DFT results

compound  symmetry  functional  remark  result
MnRhAl2  P4/mmm  DFT-r2SCAN  -  total magnetic moment 0.00 μB/formula unit
orthorhombic Co6CuGa5 intermetallic  Immm  DFT-r2SCAN  -  magnetic moment 0.00 μB/formula unit
tetragonal perovskite lead titanium oxide  -  DFT-HSE06  -  magnetic moment 0.00 μB per formula unit
Fe3GaSn2  P6/mmm  DFT-PBEsol  not the ground state  net moment per formula unit 5.12 μB
rhombohedral KFe2SbO6  R-3  r²SCAN+U  -  magnetic moment 0.00 μB per formula unit
hexagonal LiSrAs (lithium strontium arsenide)  P6_3/mmc  r²SCAN+rVV10  -  total magnetic moment 0.00 μB/formula unit
half-Heusler TiPdSb  -  DFT-r2SCAN  the magnetic order is undecided  total magnetic moment per formula unit 0.00 μ_B
tetragonal Mn2Pd9Cd intermetallic  P4/mmm  DFT-r2SCAN  -  total magnetic moment 0.00 μB/formula unit
rhombohedral Lu3Pt4 intermetallic  R-3  r²SCAN+rVV10  -  total spin moment 0.00 μB per formula unit
MgBeSe2  I-42d  DFT-HSE06  -  net moment per formula unit 0.00 μB
rhombohedral Ba3InCoO6 (barium indium cobalt oxide)  R-3c  DFT-r2SCAN  -  magnetic moment per formula unit 0.00 μB
trigonal lithium hexafluorozirconate  -  r²SCAN+rVV10  -  net moment 0.00 μB/formula unit
monoclinic MgW2O6 (magnesium tungsten oxide)  C2/c  r²SCAN+U  -  total magnetic moment 2.00 μB/formula unit
orthorhombic ScHBrF  Cmc2_1  HSE06+D3  -  total spin moment 0.00 μB/formula unit
PbBiVO5  P-1  DFT-HSE06  -  total magnetic moment per formula unit 0.00 μ_B
TaTi4CN4  P3m1  DFT-PBEsol  doubtful: the run may have ended in a false, metastable or unconverged electronic or spin state  magnetic moment 0.49 μB per formula unit
orthorhombic copper germanate  -  r²SCAN+rVV10  -  total spin moment per formula unit 0.00 μB
triclinic AlMoO4 (aluminum molybdenum oxide)  P-1  DFT-r2SCAN  -  total magnetic moment 0.00 μB per formula unit
LiHg2AlO4  Pc  DFT-r2SCAN  -  net moment per formula unit 0.00 μB
triclinic La3Mo2O10 (lanthanum molybdenum oxide)  P1  r²SCAN+U  the magnetic order is undecided  magnetic moment 1.00 μB per formula unit
monoclinic CaMnTe2O8  C2/m  r²SCAN0  another spin order may be lower  net moment 3.0 μB/formula unit
orthorhombic CsHgAs (cesium mercury arsenide)  Cmcm  r²SCAN+rVV10  -  total spin moment 0.00 μB per formula unit
trigonal Ba3ZrRu2O9 (barium zirconium ruthenium oxide)  P-3m1  DFT-PBE  another spin order may be lower  total spin moment 4.00 μB/formula unit
tetragonal Na2TiMn2As2O2  I4/mmm  DFT-r2SCAN  -  total magnetic moment 0.00 μB per formula unit